[self-consistent phonons (a learned potential corrected by r2SCAN, on DFT's structure as the potential relaxed it when warm)] Zr3AlC2 MAX phase, temperature: 300: lowest static phonon frequency in the supercell at room temperature (SCPH, r2SCAN-corrected potential) = 34 cm⁻¹, lowest cell-doubling ω_static (SCPH, 300 K, r2SCAN-corrected MLP) = 34 cm⁻¹, static SCPH frequency of the lowest zone-center optical mode at room temperature using an r2SCAN-corrected MLIP = 53 cm⁻¹, σ^A (300 K, SCPH, r²SCAN-corrected MLIP, incl. zero-point motion) = 0.15, V(300 K) from SCPH with an ML potential corrected to r²SCAN = 16.13 Å^3/atom, SCPH phonon free energy at room temperature using a machine-learned potential corrected to r2SCAN = 28.5 meV per atom